GaNbO₄ [F4̄3m] by WC -> Poisson's ratio (Hill) 0.413, longitudinal wave speed cL in a polycrystal 6.628 km s⁻¹, aggregate shear-wave velocity VS 2.555 km s⁻¹, elastic Debye temperature θD 293.2 K
turquoise (CuAl₆(PO₄)₄(OH)₈·4H₂O) by r²SCAN+U -> Vzz at the Cu nucleus -15.1 ×10²¹ V/m², asymmetry parameter of the electric field gradient at Cu 0.36, magnitude of e²qQ/h at the Cu site 80.4 MHz, frequency of the uppermost Cu NQR line 41.0 MHz
Sc₂Pt₉Zn [P4/mmm] by DFT (r2SCAN) -> NN Pt–Pt separation 2.75 Å, shortest Pt–Zn bond length 2.75 Å, shortest Sc–Pt bond length 2.80 Å
Sr2InRuO6 [Fm-3m] by DFT (r2SCAN) -> Curie–Weiss temperature -208 K